DFT results

Crystal & Symmetry & Theory & Result \\
\hline
LiCaPtSb & F-43m & PBE & total spin moment 0.00 μB per formula unit \\
monoclinic In$_3$S$_{12}$Sc$_7$ & P2$_1$/m & r²SCAN+rVV10 & net magnetic moment 0.00 μB/formula unit \\
trigonal MnS$_{14}$Sn$_2$Y$_6$ & P3 & r²SCAN & total spin moment per formula unit 0.00 μB \\
LaAu5 & F-43m & r²SCAN & magnetic moment per formula unit 0.00 μB \\